First-principles data

ScCuBi2 (space group P4/nmm) by DFT (r2SCAN) => reflectivity (450 nm) 61 %, reflectivity (550 nm) 61 %, reflectivity (633 nm) 62 %, reflectivity (650 nm) 62 %
AgTaNbS4 (space group P3m1) by r2SCAN+rVV10 => reflectivity (450 nm) 36 %, reflectivity (550 nm) 30 %, reflectivity (633 nm) 30 %, reflectivity (650 nm) 29 %
Mg3AuAl3Ge2 (space group P-62m) by DFT (r2SCAN) => reflectivity (450 nm) 60 %, reflectivity (550 nm) 58 %, reflectivity (633 nm) 61 %, reflectivity (650 nm) 61 %
Ni2P (space group P-62m) by DFT (r2SCAN) => reflectivity (450 nm) 47 %, reflectivity (550 nm) 50 %, reflectivity (633 nm) 50 %, reflectivity (650 nm) 52 %